Computed values

LiYS2 (P-3m1); SevenNet-0 (machine-learned potential) (remark: without LO-TO splitting); highest zone-center phonon frequency: 327 cm-1
Ta3V3N4 (P4mm); r2SCAN+SOC; volume: 10.9 Å³/atom
a-Si–Mg–O–N (35 at.% Si, 8.8 at.% Mg, 11.2 at.% O and 45 at.% N); r2SCAN+rVV10 (remark: a learned potential made the glass); electronic dielectric constant: 3.76; static dielectric constant: 8.99
rhombohedral Co3 Ga4 (#166); r2SCAN; rms displacement at 298 K (Co, c): 0.073 Å; rms displacement at 298 K (Co, perpendicular to c): 0.072 Å; rms displacement at 298 K (Ga, c): 0.075 Å; rms displacement at 298 K (Ga, perpendicular to c): 0.077 Å
rhombohedral At2 H1 Np1 (#160); r2SCAN+rVV10; volume: 29.9 Å³/atom
Cu2Si2O5 (Aea2); r2SCAN+U+rVV10; density: 3.61 g/cm³; energy above competing phases: 89 meV/atom
monoclinic I6 Sn1 Sr2 (#12); PET-OMat-S+D3(BJ) (machine-learned potential); shear modulus (Hill average): 6.09 GPa; Young's modulus (Hill average): 15.73 GPa; Poisson's ratio (Hill average): 0.292
a-In36.1Zn4.9O59; r2SCAN (remark: a learned potential made the glass); static dielectric constant: 15.670
Na3Cu3P2Se2S6 (P1); PBEsol; mean electron effective mass: 0.27 m_e
tetragonal Ba2 Pd1 Pt4 Sn3 (#115); r2SCAN; field gradient Vzz (Ba): -1.59 ×10²¹ V/m²; field gradient's asymmetry (Ba): 0.82; quadrupole coupling size (Ba): 9.06 MHz; highest NQR line (Ba): 5.01 MHz; field gradient's asymmetry (Pd): 0.00
tetragonal N1 Nb1 Ta1 (#129); r2SCAN; shear modulus: 111 GPa; Young's modulus: 294 GPa
monoclinic Pt1 Se4 Sn1 (#10), at T = 600 K; r2SCAN+rVV10; frequency below which heat is carried in 100 nm grains (50%): 65 cm-1; frequency below which heat is carried in 100 nm grains (90%): 116 cm-1
hexagonal Ba3 Mn1 N3 (#176); r2SCAN (remark: metallic, and in good metals electrons carry most of the heat); electronic thermal conductivity by Wiedemann Franz at 300 K (PBEsol): 3.3 W/(m K); bulk over shear modulus: 1.74; longitudinal sound speed: 3.65 km/s; transverse sound speed: 2.08 km/s; mean sound speed: 2.32 km/s; Debye temperature: 243 K; minimum lattice thermal conductivity: 0.54 W/(m K)
monoclinic ordered Y2Te2.5Se0.5 (#12); r2SCAN+rVV10; interband onset: 1.81 eV; sunlight absorbed by an opaque piece: 68 %; daylight through a 10 nm film: 38 %; width of hyperbolic range: 0.00 eV; mean interband ε2 from 800 to 2500 nm: 0.11
triclinic Ce6 S17 Si4 (#2); r2SCAN; formation energy: -1.73 eV/atom
orthorhombic Cu2 Ga5 La1 (#71); r2SCAN; quadrupole coupling size (Cu): 5.26 MHz; highest NQR line (Cu): 2.66 MHz